Crystal  Case  Functional  Remark  Result
walstromite (BaCa2Si3O9)  Li substitutional on Ca (Li_{Ca}), site 2i at 0.27 0.22 0.49  r2SCAN with HSE06 band edges  further charges may be stable  transition level above valence band (0/-1) 1.71 eV; transition level below conduction band (0/-1) 4.80 eV
elemental silicon  Mo interstitial migration, q = 0  RPA+ on r2SCAN's orbitals  At the highest saddle the closed shell isn't the lowest electronic state; If the spin changes on the way, to 2 unpaired electrons, the barrier in r2SCAN could be as low as 2.26 eV; If the spin changes on the way, to 2 unpaired electrons, the barrier in HSE06 could be as low as 2.20 eV; If the spin changes on the way, to 4 unpaired electrons, the barrier in r2SCAN in the smaller cell could be as low as 2.32 eV; r2SCAN's gap at that k-point is only 0.20 eV in one structure, and the RPA is unsure at small gaps  migration barrier (in all three dimensions) 2.55 eV